Simulation summary

At the r²SCAN level, Ca4ZrTi3Ge4O20 in P-1, triclinic shows an energy above hull of 5 meV/atom, a cohesive energy of 6.03 eV/atom and a density of 4.23 g/cm³.

At the r²SCAN level, BaZrF6 in R-3, rhombohedral shows an energy above hull of 37 meV/atom, a cohesive energy of 5.76 eV/atom and a density of 4.78 g/cm³.